DFT results

CuMgO2 (copper magnesium oxide) in P2_1/m, No. 11
functional: r2SCAN shifted to the HSE06 gap
refractive index at 589 nm (at 37° from a): 1.83
refractive index at 589 nm (at 30° from c): 2.28
refractive index at 589 nm (along b): 2.33

2H-tungsten disulfide, silicon on the tungsten site (Si(W)), growth conditions most conducive to defect formation
functional: r2SCAN+rVV10 with HSE06 band edges
formation energy with Fermi level at valence band top (charge +1): 4.25 eV
formation energy with Fermi level at valence band top (charge 0): 3.92 eV
formation energy with Fermi level at valence band top (charge -1): 4.22 eV
formation energy with Fermi level at valence band top (charge -2): 5.10 eV

BaPt2Si4 in I4/mmm
functional: r2SCAN meta-GGA
permittivity at 633 nm (ε1): -8.0
permittivity at 633 nm (ε2): 17

Li8InO6 (lithium indium oxide) in R-3, No. 148
functional: r2SCAN meta-GGA
wavelength (dip in reflectance): 690 nm
reflectance (dip in reflectance): 1 %